First-principles data

Compound; Space group; Method; Result
AgLi3S2; Ibam, orthorhombic; r2SCAN+rVV10; "shear modulus 23 GPa; Young's modulus 59 GPa"
wolframite-type NbGaO4; -; DFT (r2SCAN); "shear modulus 82.2 GPa; Young's modulus 219 GPa; Poisson ratio 0.33; density 5.91 g/cm³; hydrostatic bulk modulus 211 GPa; universal anisotropy index 0.38"
Cu2CdO4; P2/c; r2SCAN+U; "shear modulus 28 GPa; Young's modulus 74 GPa"
MoCoP2; P63/mmc; DFT (r2SCAN); "shear modulus 129 GPa; Young's modulus 324 GPa; Poisson ratio 0.25; density 6.90 g/cm³; hydrostatic bulk modulus 219 GPa; universal anisotropy index 0.18"
GaVRu2; P4/mmm, tetragonal; DFT (r2SCAN); "shear modulus 118 GPa; Young's modulus 306 GPa; Poisson ratio 0.30; density 10 g/cm³; hydrostatic bulk modulus 252 GPa; universal anisotropy index 0.05"
GaYI; P-3m1, trigonal; r2SCAN+rVV10; "shear modulus 22.3 GPa; Young's modulus 55.0 GPa; Poisson ratio 0.23; density 5.53 g/cm³; hydrostatic bulk modulus 30.3 GPa; universal anisotropy index 2.4"
Cd8Te7S; F-43m; r2SCAN+rVV10; "shear modulus 14 GPa; Young's modulus 37 GPa"
MgFeO2; Fddd; r2SCAN+U; "shear modulus 85 GPa; Young's modulus 219 GPa"
MnOSe; Pnma, orthorhombic; r2SCAN+rVV10; "shear modulus 28.7 GPa; Young's modulus 71.5 GPa; Poisson ratio 0.25; density 5.31 g/cm³; hydrostatic bulk modulus 35.5 GPa; universal anisotropy index 6.4"
HoVO4; I41/a; DFT (r2SCAN); "shear modulus 67 GPa; Young's modulus 178 GPa"
AlIn3N4; Cm, monoclinic; DFT (r2SCAN); "shear modulus 68 GPa; Young's modulus 177 GPa"
Zr4ScSe8; R-3m, rhombohedral; DFT (r2SCAN); "shear modulus 38.2 GPa; Young's modulus 93.7 GPa; Poisson ratio 0.23; density 5.51 g/cm³; hydrostatic bulk modulus 55.8 GPa; universal anisotropy index 0.49"
Mn5Ge; P-3m1, trigonal; DFT (r2SCAN); "shear modulus 23 GPa; Young's modulus 63 GPa"
In2Na2SeS3; C2, monoclinic; r2SCAN+rVV10; "shear modulus 7.9 GPa; Young's modulus 21.5 GPa; Poisson ratio 0.37; density 3.53 g/cm³; hydrostatic bulk modulus 19.8 GPa; universal anisotropy index 8.2"
ZnIr3B2; Pmma, orthorhombic; DFT (r2SCAN); "shear modulus 99.9 GPa; Young's modulus 264 GPa; Poisson ratio 0.32; density 15.6 g/cm³; hydrostatic bulk modulus 243 GPa; universal anisotropy index 1.1"
Sn5SrTe6; C2/m, monoclinic; r2SCAN+rVV10; "shear modulus 26.2 GPa; Young's modulus 65.6 GPa; Poisson ratio 0.25; density 6.10 g/cm³; hydrostatic bulk modulus 44.4 GPa; universal anisotropy index 3.1"
Ti2GeN; P63/mmc, hexagonal; DFT (PBEsol); "shear modulus 97 GPa; Young's modulus 248 GPa"
K3Mn5Al2TiO16; P1; r2SCAN+rVV10; "shear modulus 38 GPa; Young's modulus 97 GPa"
ZnPd12Y4; Im-3m, cubic; DFT (r2SCAN); "shear modulus 42.4 GPa; Young's modulus 115 GPa; Poisson ratio 0.36; density 9.56 g/cm³; hydrostatic bulk modulus 137 GPa; universal anisotropy index 0.01"
cryolite-type CuNa3F6; -; r2SCAN+U; "shear modulus 28 GPa; Young's modulus 72 GPa"
SnRhCu2; P4/mmm, tetragonal; DFT (r2SCAN); "shear modulus 58.2 GPa; Young's modulus 156 GPa; Poisson ratio 0.34; density 10.2 g/cm³; hydrostatic bulk modulus 163 GPa; universal anisotropy index 0.53"
CaHfIr2Al; I-4m2; DFT (r2SCAN); "shear modulus 37.2 GPa; Young's modulus 102 GPa; Poisson ratio 0.37; density 10.5 g/cm³; hydrostatic bulk modulus 129 GPa; universal anisotropy index 0.74"
Ti5Co4Cu; P4/mmm; DFT (r2SCAN); "shear modulus 79.1 GPa; Young's modulus 203 GPa; Poisson ratio 0.28; density 6.60 g/cm³; hydrostatic bulk modulus 155 GPa; universal anisotropy index 0.11"
Ti3CTe; Cmcm, orthorhombic; DFT (r2SCAN); "shear modulus 71.4 GPa; Young's modulus 182 GPa; Poisson ratio 0.28; density 6.13 g/cm³; hydrostatic bulk modulus 130 GPa; universal anisotropy index 0.68"
Ni3Sc2Sr; P4/mmm, tetragonal; DFT (r2SCAN); "shear modulus 34.2 GPa; Young's modulus 89.3 GPa; Poisson ratio 0.31; density 5.47 g/cm³; hydrostatic bulk modulus 76.8 GPa; universal anisotropy index 0.16"
Cu3SbF12; Im-3m, cubic; DFT (r2SCAN); "shear modulus 34.6 GPa; Young's modulus 92.3 GPa; Poisson ratio 0.33; density 3.86 g/cm³; hydrostatic bulk modulus 92.1 GPa; universal anisotropy index 2.2"
Mg24Tb5; I-43m, cubic; DFT (r2SCAN); "shear modulus 23.6 GPa; Young's modulus 59.5 GPa; Poisson ratio 0.26; density 3.21 g/cm³; hydrostatic bulk modulus 41.4 GPa; universal anisotropy index 0.20"
NiZr4Ge; I422, tetragonal; DFT (r2SCAN); "shear modulus 34.2 GPa; Young's modulus 93.8 GPa; Poisson ratio 0.37; density 7.13 g/cm³; hydrostatic bulk modulus 120 GPa; universal anisotropy index 1.2"
LiBrO4·H2O; C2/c, monoclinic; DFT (r2SCAN); "shear modulus 17.2 GPa; Young's modulus 42.9 GPa; Poisson ratio 0.24; density 2.86 g/cm³; hydrostatic bulk modulus 27.4 GPa; universal anisotropy index 0.15"
TlLi2; Cmcm, orthorhombic; DFT (r2SCAN); "shear modulus 18.5 GPa; Young's modulus 45.5 GPa; Poisson ratio 0.23; density 6.38 g/cm³; hydrostatic bulk modulus 28.2 GPa; universal anisotropy index 4.0"
Sc5S7; C2/m, monoclinic; r2SCAN+rVV10; "shear modulus 49 GPa; Young's modulus 126 GPa"
In2Au6Pd; C2/m, monoclinic; DFT (r2SCAN); "shear modulus 22.0 GPa; Young's modulus 62.7 GPa; Poisson ratio 0.42; density 15.6 g/cm³; hydrostatic bulk modulus 133 GPa; universal anisotropy index 1.7"